When orthorhombic ZrBr2Cl2 (space group Cmmm) is calculated with derived from perturbation theory for the dielectric response (r2SCAN), the largest principal refractive index is 2.11 and the largest principal Born charge of Zr is 6.11 e.
When rhombohedral GeSb2Se3S (space group R3m) is calculated with derived from perturbation theory for the dielectric response (r2SCAN), the largest principal refractive index is 5.27 and the mean Born charge of Ge is 5.16 e.
When rhombohedral PtY2Se2 (space group R-3m) is calculated with derived from perturbation theory for the dielectric response (r2SCAN), the largest principal refractive index is 3.29 and the mean Born charge of Pt is -1.87 e.
When K2HfTe3 (space group P63/mcm) is calculated with derived from perturbation theory for the dielectric response (r2SCAN), the largest principal refractive index is 3.83 and the largest principal Born charge of Hf is 11.13 e.
We ran derived from perturbation theory for the dielectric response (r2SCAN) on orthorhombic HfCuTlSe3 (space group Cmcm) and found that its largest principal refractive index is 3.45 and its largest principal Born charge of Hf is 7.59 e.
We ran derived from perturbation theory for the dielectric response (r2SCAN) on monoclinic metavanadic acid (space group Cc) and found that its largest principal refractive index is 2.58 and its largest principal Born charge of V is 7.45 e.
When orthorhombic PdK2Te (space group Cmcm) is calculated with derived from perturbation theory for the dielectric response (r2SCAN), the largest principal refractive index is 2.91 and the mean Born charge of Pd is -0.61 e.
We ran derived from perturbation theory for the dielectric response (r2SCAN) on PbSb2Te4 (space group R-3m) and found that its largest principal refractive index is 5.92 and its mean Born charge of Pb is 5.74 e.
When orthorhombic PdRb2Se2 (space group Immm) is calculated with derived from perturbation theory for the dielectric response (r2SCAN), the largest principal refractive index is 2.91 and the mean Born charge of Pd is 0.67 e.
We ran derived from perturbation theory for the dielectric response (r2SCAN) on orthorhombic Pd3Tl2Se4 (space group Fmmm) and found that its largest principal refractive index is 4.10 and its mean Born charge of Pd is 0.43 e.
When monoclinic BiScPo3 (space group C2/m) is calculated with derived from perturbation theory for the dielectric response (r2SCAN), the largest principal refractive index is 4.75 and the mean Born charge of Bi is 5.22 e.
When K2Ta2NiAs4 (space group C222) is calculated with derived from perturbation theory for the dielectric response (r2SCAN), the largest principal refractive index is 3.93 and the mean Born charge of Ni is -1.99 e.